Simulation summary

HfNbC2 (P-6m2) by r2SCAN → lowest optical phonon frequency at Γ (imaginary shown as negative) 92.05 cm^-1
InGa4As5 (#44) by SevenNet-l3i5 (machine-learned potential) → lowest optical phonon frequency at Γ (imaginary shown as negative) 54.91 cm^-1
Cd2ZnTe3 (#119) by PBE → lowest optical phonon frequency at Γ (imaginary shown as negative) 34.50 cm^-1
rhombohedral tetraaluminium tricarbide, -1% equibiaxial strain in (0001) by PBEsol → lowest optical phonon frequency at Γ (imaginary shown as negative) 166.3 cm^-1, average ε_∞ 8.034, directionally averaged long-wavelength refractive index 2.834; vs measured: unstrained Al4C3 (hexagonal, R-3m): refractive index = 2.7 (at 589 nm)
TiNbMoAl (#216) by r2SCAN → lowest optical phonon frequency at Γ (imaginary shown as negative) 181.3 cm^-1
RuPtAgGa (#216), lattice fixed to that of RuPtAgAl by PET-OMAD-S (machine-learned potential) → lowest optical phonon frequency at Γ (imaginary shown as negative) 135.2 cm^-1
Hg4Se3Te (#8) by Stillinger-Weber (force field) → lowest optical phonon frequency at Γ (imaginary shown as negative) 42.42 cm^-1
TiTa2NbC4 (#119) by PET-OMAD-S (machine-learned potential) → lowest optical phonon frequency at Γ (imaginary shown as negative) 130.8 cm^-1